- RuZn13 (C2/m): r2SCAN orbital-resolved DOS at EF for Ru 4d (eV⁻¹ per Ru atom) 0.60, orbital-resolved DOS at EF for Zn 3d (eV⁻¹ per Zn atom) 0.006